Computed values

Fe4Ru8Ga3Ge (space group No. 166) by r²SCAN → Bader volume averaged over Fe sites 9.9 Å^3, Bader volume averaged over Ru sites 15.8 Å^3, Bader volume averaged over Ga sites 10.9 Å^3, Bader volume averaged over Ge sites 12.2 Å^3
LiSrRhF6 (space group No. 149) by r2SCAN+SOC → ΔSO 0.24 eV, spin splitting of the valence band 37 meV, spin splitting ΔCB 15 meV
hexagonal WO3 (space group No. 191) by GGA-PBEsol (remark: doubtful) → hole effective mass (harmonic mean over directions) 1.865 m₀
K2NiF4-type Ca2SiO4, (100)-plane biaxial strain: -1% by GGA-PBEsol → static εr 15.6
BaMgAg4Zn2 (space group No. 166) by r²SCAN → resistivity × MFP, worst axis 24.0 ×10⁻¹⁶ Ω m²
Ti10O13 (space group C2/m), (205) surface by r²SCAN → workfunction 2.29 eV
Mn15Co21Zn2 (space group No. 2) by r²SCAN → maximum local magnetic moment 3.19 μ_B, saturation magnetization 2.11 T, absolute value of the spin polarization at EF 28 %, energetic preference for ferromagnetism over the lowest-lying alternative ordering 14 meV per magnetic atom
Ba4ZnN (space group No. 88) by r²SCAN → ωp 0.74 eV, root-mean-square Fermi velocity 2.25 ×10⁵ m/s, figure of merit ρ0λ 228 ×10⁻¹⁶ Ω m², lowest free-carrier plasma energy 0.31 eV, ħω_p (max) 0.87 eV, product of bulk resistivity and mean free path (ρ0λ) along the optimal axis 166 ×10⁻¹⁶ Ω m²
Ca2RhF8 (space group C2/m) by r²SCAN → bulk modulus 72 GPa
Au4Ag4Ge (space group No. 139) by HSE → computed VBM–CBM gap 0.00 eV
Mn2Ti2O7 (space group No. 12) by HSE → magnitude of the largest Mn magnetic moment within atomic spheres 3.42 μ_B
V2CoPd (space group No. 123) by r²SCAN → shear modulus G 81.7 GPa, E-modulus 212 GPa, Poisson's ratio ν 0.30, ρ 8.57 g/cm³, modulus of hydrostatic compression 170 GPa, universal anisotropy index (5G_V/GR + KV/KR − 6) 1.2
BaCa2RhO5 (space group No. 71) by r²SCAN → rms displacement u_rms of Rh along [100] at T = 298 K 0.048 Å, r.m.s. amplitude of vibration of rhodium parallel to the b axis at 298 K 0.057 Å, r.m.s. amplitude of thermal vibration of Rh along the c-axis at T = 298 K 0.054 Å, rms displacement u_rms of O along [100] at T = 298 K 0.090 Å, r.m.s. amplitude of vibration of oxygen parallel to the b axis at 298 K 0.097 Å, r.m.s. amplitude of thermal vibration of O along the c-axis at T = 298 K 0.083 Å
Mg3IrCu2In3 (space group No. 189) by r²SCAN → avg. Bader charge (Mg) 1.57 e, avg. Bader charge (Ir) -2.50 e, avg. Bader charge (Cu) -0.73 e, avg. Bader charge (In) -0.25 e
Mg3FeO4 (space group No. 12) by r2SCAN+U → ρ 4.19 g/cm³, energy relative to the most stable decomposition products 12 meV per atom
ScRh2Zn (space group No. 225) by r²SCAN → bulk modulus 169 GPa
CrIrI6 (space group No. 5) by r2SCAN+U+rVV10 → in-plane effective mass of holes 3.1 m₀, hole DOS effective mass 1.8 m₀, valence band effective density of states Nv at 300 K 6.2e+19 per cm³, VB1–VB2 splitting in the spin channel of the VBM 0.14 eV, depth of the opposite-spin valence-band top below the VBM 0.04 eV
Mg15NiO16 (space group No. 123) by r2SCAN+U → shear modulus G 134 GPa, E-modulus 317 GPa
V2MoSn (space group No. 40), (010)-plane biaxial strain: +0.75% by GGA-PBEsol (remark: doubtful: the average over energy may be far from the value at the Fermi level itself, and can even change the other way) → mean density of states in a window of roughly ±0.2 eV centred on EF 0.642 states/eV per atom
Sc3CuN (space group Imma) by r²SCAN → zz component of the Cu electric-field-gradient tensor in its principal axis system -2.80 ×10²¹ V/m², copper electric field gradient (EFG) asymmetry parameter 0.17, absolute value of the nuclear quadrupole coupling constant of copper 14.9 MHz, maximum copper nuclear quadrupole resonance (NQR) frequency 7.49 MHz, zz component of the N electric-field-gradient tensor in its principal axis system -0.21 ×10²¹ V/m², nitrogen electric field gradient (EFG) asymmetry parameter 0.66
Ta3NbV4Al4 (space group No. 25) by r²SCAN → ρ 8.502 g/cm³, mean distance to the closest neighbouring atom 2.651 Å, lattice parameter a 4.959 Å, b 5.095 Å, c-axis lattice parameter 7.324 Å, average distance from Ta to its 16 nearest neighbors 3.009 Å
cubic diamond (C), at the r²SCAN equilibrium geometry by r2SCAN with independent particles and HSE06's gap, where absorption reaches 1 per μm (remark: by direct transitions alone, 1.69 eV above the indirect gap) → computed opt. band gap 7.00 eV; vs experiment: band gap 5.4 eV (diamond, 300 K)
Sn2B2O5 (space group No. 1) by r²SCAN → elastic constant C44 49.5 GPa, elastic constant C55 42.4 GPa, elastic constant C66 21.1 GPa, elastic constant C14 -0.1 GPa, elastic constant C15 0.0 GPa, elastic constant C16 -4.4 GPa
K5Na3Mo4O16 (space group No. 1), Mg atom occupying a Na lattice site, Wyck. 1a, frac. coords. 0.7 0.36 0.08, most defect-favoring growth limit by r2SCAN with HSE06 band edges (remark: further charges may be stable) → ΔHf (EF = E_VBM + Eg/2) -0.57 eV